First-principles data

At the r2SCAN+rVV10 with HSE06 band edges level, CaFI on SiH (remark: this method failed a lab check: barrier for holes) shows a hole barrier from the lower sheet into the upper of 1.47 eV.
According to r2SCAN+rVV10 with HSE06 band edges, a PbFI/SnSe<sub>2</sub> van der Waals heterostructure (remark: this method failed a lab check: barrier for holes) has a hole barrier from the lower sheet into the upper of 0.428 eV.